First-principles data

r2SCAN meta-GGA predicts that NbNi2Si3 (space group Cm) has a unit-cell volume of 168.6 Å³, a number of atoms in the cell of 12 and a volume per atom of 14.05 Å³.
r2SCAN meta-GGA predicts that Mo2N (space group P-31m) has a unit-cell volume (9 atoms) of 109.7 Å³.
r2SCAN meta-GGA predicts that Sc6ZnGa (space group P4/mmm) has a unit-cell volume of 175.8 Å³, a number of formula units Z of 1 and a volume per atom of 21.98 Å³.
PET-OMat-S (machine-learned potential) predicts that Ta4Nb4MnFe (space group Cmmm) has a unit-cell volume of 333.7 Å³, a number of formula units Z of 2 and a volume per atom of 16.68 Å³.
MACE-MPA-0+D3(BJ) (machine-learned potential) predicts that Si3P4 (space group P63/m) has a unit-cell volume of 287.0 Å³ and a number of formula units Z of 2.
r2SCAN meta-GGA predicts that Rb2LiScCl6 (space group Fm-3m) has a unit-cell volume of 1029 Å³ and a number of atoms in the cell of 40.
DFT (PBE) gives Zr2Si6C5Ge3 (space group P3m1) a unit-cell volume of 236.7 Å³ and a number of atoms in the cell of 16.
r2SCAN meta-GGA gives Cs3ClBr2 (space group P-3m1) a unit-cell volume (Z = 1) of 281.2 Å³.
PBE+D3 gives (POCl3)(Cl2) (space group Cm) a unit-cell volume of 401.0 Å³, a number of formula units Z of 2 and a volume per atom of 28.64 Å³.
r2SCAN meta-GGA gives DyNiPt3Al5 (space group Cm) a unit-cell volume of 315.2 Å³ and a number of formula units Z of 2.
OFR2 predicts that LuTi2Al4 (space group I4/mmm) has a unit-cell volume (Z = 2) of 246.6 Å³.
MACE-MPA-0 (machine-learned potential) predicts that Co2NiSn (space group Fm-3m) has a unit-cell volume of 206.2 Å³ and a number of formula units Z of 4.
DFT (PBEsol) gives YNi4Ga (space group Cmmm) a unit-cell volume of 163.0 Å³ and a number of formula units Z of 2.
N12 predicts that ScPdCu (space group Cmcm) has a unit-cell volume of 193.5 Å³ and a number of formula units Z of 4.
r2SCAN+rVV10 predicts that Rb2LiScBr6 (space group Fm-3m) has a unit-cell volume of 1197 Å³ and a number of formula units Z of 4.
HSEsol predicts that Zr3In2Ga (space group P4/mmm) has a unit-cell volume of 121.1 Å³ and a number of formula units Z of 1.